Calculated properties

| Compound | Symmetry | Case | Theory | Remark | Result |
|---|---|---|---|---|---|
| Cd₂Na₃AsO₆ | C2/m | Cd-on-Na antisite defect, Wyckoff site 2a, x = 0, y = 0, z = 0 | HSE06 | further charges may be stable | (0/+) defect level above the top of the valence band 2.94 eV; (0/+) defect level below the bottom of the conduction band 0.03 eV |
| Ni₃Cs₂S₄ | P6₃/mmc | native S interstitial | DD-RSH-CAM | further charges may be stable | (−/0) defect level above the top of the valence band 0.70 eV; (−/0) defect level below the bottom of the conduction band 3.58 eV |
| BiSb₃Se₆ | P2₁/m | F substitutional on Se, 2e site (0.76, 0.25, 0.24) | HSE06 | further charges may be stable | (−/+) defect level above the top of the valence band 0.79 eV; (−/+) defect level below the bottom of the conduction band 0.04 eV |
| AgYSe₂ | P2₁2₁2₁ | Se vacancy, Wyckoff site 4a, x = 0.23, y = 0.59, z = 0.73 | DD-RSH-CAM | further charges may be stable | (0/2+) defect level above the top of the valence band 1.12 eV; (0/2+) defect level below the bottom of the conduction band 1.21 eV |
| c-Hf₃N₄ | - | Li interstitial | r²SCAN with HSE06 band edges | - | (0/+) defect level above the top of the valence band 1.94 eV; (0/+) defect level below the bottom of the conduction band 0.00 eV |
| cubic K3Sb | Fm-3m | Sm on K's site, site 8c at 0.25 0.25 0.25 | r²SCAN+rVV10 with HSE06 band edges | further charges may be stable; 4f levels left out | (+/2+) defect level above the top of the valence band 1.42 eV; (+/2+) defect level below the bottom of the conduction band 0.05 eV; (0/+) defect level above the top of the valence band 1.46 eV; (0/+) defect level below the bottom of the conduction band 0.01 eV |
| orthorhombic TaBiO₄ | - | Bi-on-Ta antisite defect | HSE06 | - | (0/2+) defect level above the top of the valence band 0.34 eV; (0/2+) defect level below the bottom of the conduction band 4.11 eV; (2−/0) defect level above the top of the valence band 2.25 eV; (2−/0) defect level below the bottom of the conduction band 2.21 eV |
| AlGaSb₂ | P4̄m2 | Mg substitutional on Ga | DD-RSH-CAM | - | (−/0) defect level above the top of the valence band 0.02 eV; (−/0) defect level below the bottom of the conduction band 1.14 eV |
| cubic GaSb | - | pair made of a Zn substitutional on Ga and a Sb vacancy | r2SCAN | the host may rearrange around Zn_Ga–v_Sb(-2) | (2−/0) defect level above the top of the valence band 0.33 eV |
| CdSbP | C2 | S substitutional on P | r²SCAN+rVV10 with HSE06 band edges | - | (0/+) defect level above the top of the valence band 0.70 eV; (0/+) defect level below the bottom of the conduction band 0.01 eV |
| AlInN₂ | I4̄2d | Mg substitutional on Al | r²SCAN with HSE06 band edges | - | (−/0) defect level above the top of the valence band 0.67 eV; (−/0) defect level below the bottom of the conduction band 1.86 eV |
| AlGaTe₃ | Cc | Mg substitutional on Al | r²SCAN+rVV10 with HSE06 band edges | - | (−/0) defect level above the top of the valence band 0.04 eV; (−/0) defect level below the bottom of the conduction band 1.36 eV |